crystal	symmetry	case	theory	remark	net magnetic moment μ [μB/atom]
rhombohedral FePd6	R-3m, No. 166	-	r2SCAN	the magnetic order is undecided	0.7
orthorhombic InTiF4	Pnma, No. 62	-	r²SCAN+U	the magnetic order is undecided	0.2
trigonal BaSrZn2Ga2	P-3m1, No. 164	-	r2SCAN	-	0.0
monoclinic Ag2RuO4	C2/m, No. 12	-	r2SCAN	-	0.0
cubic MnTe (manganese telluride)	Fm-3m, No. 225	-	PBEsol	not the ground state	2.1
Fe3PtPd4	Pmmm	on the lattice of Fe3PtNi4	PBEsol	-	1.2
tetragonal ZnGa3Al2As6	P-4m2, No. 115	-	r2SCAN	-	0.0
cubic Hf3MnO	Pm-3m, No. 221	-	PBEsol	-	0.5
BaMnCoP2	I-4m2	(100) surface, 7.6 Å film	r²SCAN+rVV10	doubtful	0.5
trigonal SrCuO6I	P312, No. 149	-0.75% uniaxial strain along [1-100]	optB88-vdW+U	-	0.2
Li2MnVO4F	Pnma	-	r²SCAN+U	-	0.0